Computed values

Within AMSET without the carriers' screening of phonons (r2SCAN's bands fitted to HSE06's, with spin-orbit coupling), SnAl4Sb2Te [I-42m] is found to have a relative contribution of polar optical phonons to hole scattering in the pure crystal at room temperature of 80 %, a p-type power factor anisotropy at room temperature (AMSET, best-axis peak over worst-axis value at the same doping) of 1.1, a (S²σ)_max for hole doping along the highest-PF axis (AMSET, T = 300 K) of 18.2 μW/(cm K²), an AMSET-predicted p-type electrical conductivity at a carrier density of 10¹⁹ cm⁻³ and T = 300 K of 204 S/cm and an AMSET-calculated mobility at room temperature for a hole concentration of 10¹⁹ cm⁻³ of 127 cm²/Vs.